LDA run on SnHgSe2, sheet, two layers, turned 180°, Se over Sn finished: binding energy of the two layers = 0.227 J/m²